Calculated properties

- VCo [Pm-3m], +1.5% uniaxial strain along [111]: HSE06 DOS near EF (about ±0.2 eV) 0.252 states/eV per atom, spin polarization P close to the Fermi level 60.68 %, largest local spin magnetic moment μ_spin 1.806 μB
- TiUCdO6 [P-31c, #163]: r²SCAN energy above the convex hull 43 meV per atom, atomization energy per atom 5.98 eV per atom, mass per unit volume 6.95 g cm⁻³, formation energy E_f calculated with spin–orbit coupling (SOC) -2.866 eV per atom
- IrNi2Mn [P4/mmm, #123]: r²SCAN minimum manganese–iridium bond distance d_min 2.57 Å, first-neighbor distance r(Ni–Ni) 2.57 Å
- Ni2CaSiAs [I4mm, #107]: HSE06 DOS near EF (about ±0.2 eV) 0.393 states/eV per atom